Compound & Symmetry & Functional & Remark & Result \\
\hline
ZnTlAsSe & No. 160 & HSE06 hybrid DFT & - & volume of the unit cell (hexagonal axes, Z = 3) 324.3 Å³; volume per atom 27.03 Å³ \\
Nb4TeSe & No. 74 & DFT-LDA & - & volume of the unit cell 478.2 Å³; number of atoms in the cell 24 \\
lead hafnium zirconium oxide PbHf2ZrO7 & No. 11 & SevenNet-l3i5+D3(BJ) (machine-learned potential) & - & volume of the conventional unit cell (Z = 2) 323.5 Å³ \\
CaYCu3 intermetallic & No. 63 & r2SCAN meta-GGA & - & cell volume V 408.6 Å³; number of atoms in the cell 20 \\
SnPbAuI7 & P1 & PET-MAD-S 1.6 (machine-learned potential) & - & volume of the conventional unit cell (Z = 1) 403.0 Å³; volume per atom 40.30 Å³ \\
magnesium scandium yttrium oxide MgScYO4 & No. 39 & r2SCAN meta-GGA & - & volume of the unit cell 329.9 Å³; number of formula units Z 4 \\
strontium nickel oxide SrNi4O8 & No. 166 & r²SCAN+U & - & unit cell volume (hexagonal axes) 498.4 Å³; number of formula units Z 3 \\
Rb2ZnSb2Te5 & No. 12 & HSEsol & - & cell volume V (Z = 4) 1423 Å³ \\
Li2Fe2(PO4)(P2O7) & No. 38 & r²SCAN+U & - & unit cell volume 391.7 Å³; number of atoms in the cell 36 \\
B6P & No. 166 & PET-MAD-S 1.6 (machine-learned potential) & - & unit-cell volume (hexagonal axes, 42 atoms) 366.5 Å³ \\
Mg2PN3 & No. 36 & MS-B86bl & - & volume of the unit cell 264.0 Å³; number of atoms in the cell 24; volume per atom 11.00 Å³ \\
Ga2AlBN4 & No. 156 & DFT-LDA & - & cell volume 76.74 Å³; number of atoms in the cell 8 \\
Si2CGe & C2/m & DFT (PBEsol) & doubtful: a label or description may not fit the structure that was computed & volume of the unit cell 131.0 Å³; number of atoms in the cell 8 \\
CdAlAsSe & No. 31 & r2SCAN meta-GGA & - & unit cell volume 203.3 Å³; number of atoms in the cell 8 \\
Na9Li4Fe3Zr3Ti5O27 & No. 143 & r2SCAN meta-GGA & - & cell volume (51 atoms) 563.0 Å³ \\
lead germanide PbGe9 & No. 44 & DFT (PBE) & - & unit-cell volume 512.2 Å³; number of atoms in the cell 20 \\
Ag2Mg2SiO5 & No. 9 & r2SCAN meta-GGA & - & cell volume V 2040 Å³; number of formula units Z 16 \\
barium lanthanum oxide Ba2La2O5 & No. 62 & r2SCAN meta-GGA & - & unit cell volume 745.9 Å³; number of formula units Z 4; volume per atom 20.72 Å³ \\
VCo intermetallic & No. 10 & r²SCAN+rVV10 & - & unit-cell volume (6 atoms) 68.05 Å³; volume per atom 11.34 Å³ \\
Li2BiNbS6 & R-3 & DFT (PBEsol) & - & unit cell volume (hexagonal axes) 615.3 Å³; number of atoms in the cell 30 \\
YbAuBi & F-43m & r²SCAN+rVV10 & - & conventional cell volume (12 atoms) 318.5 Å³ \\
Ba6Au5Bi intermetallic & No. 71 & r2SCAN meta-GGA & - & unit cell volume 799.0 Å³; number of atoms in the cell 24 \\
Sc2Co3RuSi4 & P-4m2 & r2SCAN meta-GGA & - & conventional cell volume (Z = 1) 140.3 Å³ \\
titanium platinum tin silicide Ti4Pt4SnSi3 & No. 215 & TM & - & volume of the conventional unit cell (12 atoms) 208.3 Å³ \\
cesium palladium hydride Cs2PdH6 & No. 225 & DFT (PBEsol) & - & unit cell volume 696.8 Å³; number of formula units Z 4 \\
calcium platinum palladium phosphide Ca2Pt2Pd2P3 & No. 119 & PET-MAD-S 1.6 (machine-learned potential) & - & unit cell volume (18 atoms) 321.9 Å³; volume per atom 17.88 Å³ \\
Ga4P4Se3S13 & P1 & r²SCAN+rVV10 & - & unit cell volume 572.4 Å³; number of atoms in the cell 24 \\
CsPbBr3 & Amm2 & DFT (PBE) & - & unit cell volume (Z = 4) 840.5 Å³ \\
ZnBi2GeO6 & R3 & MACE-MPA-0 (machine-learned potential) & - & cell volume (hexagonal axes, Z = 3) 385.1 Å³; volume per atom 12.84 Å³ \\
Ge7S5Se2 & No. 12 & DFT (PBEsol) & - & conventional cell volume 552.2 Å³; number of atoms in the cell 28; volume per atom 19.72 Å³ \\
iron nickel gold nitride FeNi5Au2N2 & No. 139 & PET-OMat-S (machine-learned potential) & - & conventional cell volume (Z = 2) 227.2 Å³; volume per atom 11.36 Å³ \\
scandium nickel aluminum silicide Sc2Ni2AlSi & No. 26 & r2SCAN meta-GGA & - & unit cell volume (12 atoms) 183.4 Å³ \\